1. Ca2AlTaO6 [P21/c], (10-1) surface, ending in half a plane of O over half a plane of O, O, Ca2AlTa, O and 2 O: r2SCAN meta-GGA theoretical energy gap at the surface 4.12 eV
2. LaY$_2$Sn [P4/mmm]: r2SCAN meta-GGA ρ 5.827 g/cm³, mean nearest-neighbor separation 3.349 Å, cell length a 3.787 Å, c 8.653 Å, Sn-site bond length averaged over the 12 nearest neighbours 3.426 Å
3. La$_2$PtCu$_3$Ga$_4$ [P$\bar{4}$m2]: r2SCAN meta-GGA formation energy -0.62 eV/atom
4. Co(SO4)2 [P1]: r2SCAN+U average volume per atom 13.5 Å³/atom